{"formula": "BaAgCuF6", "sg": "P312, no. 149", "xc": "r2SCAN", "electron effective mass [m0]": 4.90}